First-principles data

formula & space group & case & functional & remark & result & expt. \\
\hline
CoFeRhO₄ (cobalt iron rhodium oxide) & P4₁22, No. 91 & - & r2SCAN+U shifted to the HSE06 gap & - & refractive index at long wavelengths 2.39; electronic permittivity 5.73; refractive index at 589 nm 2.56; birefringence at long wavelengths 0.015; birefringence at 589 nm 0.026; onset of direct absorption at 1 per μm 2.70 eV & CoFeRhO4 (spinel, Fd-3m): refractive index = 3 (ceramic, approximate, visible to near infrared, Kramers-Kronig of reflectance) \\
HfTaCr4 & F-43m & - & r²SCAN & - & field gradient Vzz (Hf) 0.00 ×10²¹ V/m²; field gradient Vzz (Ta) 0.00 ×10²¹ V/m²; field gradient Vzz (Cr) -1.24 ×10²¹ V/m²; field gradient's asymmetry (Cr) 0.00; quadrupole coupling size (Cr) 4.50 MHz; highest NQR line (Cr) 2.25 MHz & - \\
PtGeS & Pca2₁, No. 29 & - & derived from a search for surface states (r2SCAN) & - & share of the crystal's semilocal gap that the face keeps 65 % & - \\
(101̄0) CaCO₃ surface & P321, No. 150 & terminated by O over CaCO, from the bulk band edges & r²SCAN & - & surface ionization energy 7.33 eV & - \\
diamond cubic Si & Fd-3m & Au on Si's site next to In on Si's site & HSE & shallow levels aren't counted & highest stable charge 1 e; lowest stable charge -2 e & - \\
Cs₄TlCl₅ (cesium thallium chloride) & I4, No. 79 & (110) facet, 15.1 Å thick film & GGA-PBEsol & - & surface electron affinity 0.84 eV & - \\
TaMoAs₂ (tantalum molybdenum arsenide) & Imm2, No. 44 & ε_biax = +1% in the (100) plane & r²SCAN & - & lattice constant a 3.348 Å; lattice constant b 3.463 Å; lattice constant c 11.70 Å; density 10.45 g/cm³; mean distance to the nearest neighbour 2.586 Å; shortest distance from As to its first shell of neighbours 2.574 Å & - \\
Mg2Ge3O8 & C2/m & Fe on Mg's site & r2SCAN with HSE06 band edges & - & zero phonon line (hole capture at charge 0) 3.23 eV; relaxation energy (hole capture at charge 0) 0.88 eV; mean phonon energy (hole capture at charge 0) 77 meV; lower bound on the Huang Rhys factor (hole capture at charge 0) 11.5; classical barrier to nonradiative capture (hole capture at charge 0) 1.56 eV; emission peak if radiative (hole capture at charge 0) 2.35 eV & - \\
LaRuBN & P4/nmm & - & r²SCAN & - & mean Bader basin volume (La) 18.9 Å³; mean Bader basin volume (Ru) 16.1 Å³; mean Bader basin volume (B) 6.2 Å³; mean Bader basin volume (N) 14.8 Å³ & - \\
Hf₃NbCN₃ & Amm2, No. 38 & - & WC & - & density of states within about 0.2 eV of the Fermi level 0.299 states/eV per atom & - \\
α-SnWO₄ (010)/rhombohedral MgTiO₃ (011̄2) & - & - & r2SCAN+rVV10 & - & work of separation 0.70 J/m²; shortest distance across 2.20 Å; interface dipole 0.52 eV & - \\
Ta₃MoGa₂C₂ (tantalum molybdenum gallium carbide) & P3m1, No. 156 & - & r²SCAN & - & states at the Fermi level 0.39 per eV per atom & - \\
Ba2Sr6Ni & Fm-3m & - & r2SCAN+rVV10 & - & volume 50.7 Å³ per atom & - \\
GaOsO₄ (gallium osmium oxide) & I4₁md, No. 109 & - & r²SCAN & - & plasma frequency 0.23 eV; rms Fermi velocity 1.09 ×10⁵ m/s; lowest plasma frequency 0.21 eV; highest plasma frequency 0.24 eV & - \\
CaRu2O5 & Pnma & - & r²SCAN & - & net moment 0.00 μB per atom & - \\
Cu₃(OH)₂F₄ & P2₁/c, No. 14 & - & r2SCAN and HSE06 & - & strongest infrared line 3337 cm-1; strongest infrared line's intensity 2256 km/mol; total infrared intensity 5160 km/mol; highest polar longitudinal frequency 3397 cm-1 & - \\